Simulation summary

With DFT (PBEsol), we obtain for Al4InP3As2 [Imm2, orthorhombic] (biaxial ε∥ = -1.2%, (001) plane) a lowest optical phonon at the zone centre (negative if imaginary) of 62.68 cm⁻¹.

Calculations on Fe5Al2 [R-3m] with DFT (r2SCAN) yield a colour CIELAB (L*) of 78, a colour CIELAB (a*) of 1 and a colour CIELAB (C*) of 4.

With DFT (r2SCAN), we obtain for Al5Co6Si [Cmmm, orthorhombic] a mean on site force constant (Co) of 193 N/m, a mean on site force constant (Al) of 189 N/m and a mean on site force constant (Si) of 165 N/m.

With DFT (r2SCAN), we obtain for Y3HfRh4 [P4/mmm] an interband ε2 (3 eV) of 8.9 and an interband ε2 (5 eV) of 9.8.